Hf$_5$CN$_4$ (R-3m, No. 166), (10-110)-oriented surface by r²SCAN (remark: on (1 0 −1 10), with the saddle 0.57 eV below the gas) => H$_2$O dissociation barrier starting from the gas-phase molecule at the r2SCAN level 0.00 eV
Pt$_8$Ni$_3$Co$_3$ (C2/m, No. 12), (001)-oriented surface by r²SCAN (remark: on (001), next to Pt) => H$_2$O dissociation barrier starting from the gas-phase molecule at the r2SCAN level 1.10 eV, ΔE‡_diss(H$_2$O*, r²SCAN) 1.36 eV, r²SCAN transition state energy for dissociative chemisorption of H$_2$O 1.10 eV, r2SCAN dissociative adsorption energy of H$_2$O (adjacent fragments) 1.04 eV